Simulation summary

In2AlAs2Sb (P3m1)
functional: MACE-MPA-0 (machine-learned potential)
isotropic shear modulus μ (Hill approximation): 20.35 GPa
Young's modulus (Voigt–Reuss–Hill average): 53.61 GPa
elastic stiffness coefficient c11: 80.13 GPa
elastic stiffness coefficient c12: 33.98 GPa
elastic stiffness coefficient c13: 30.22 GPa
elastic stiffness coefficient c33: 90.27 GPa

triclinic La3Y2In (P-1)
functional: r2SCAN meta-GGA
B0: 36 GPa

hexagonal Y6PdBi2 (P-62m)
functional: r²SCAN+rVV10
Bi NQCC (absolute value): 78.8 MHz
maximum bismuth nuclear quadrupole resonance (NQR) frequency: 13.1 MHz

monoclinic Li2MnCl5 (Cm)
functional: r²SCAN+U
mean local plus induced spin moment per Mn atom: 4 μB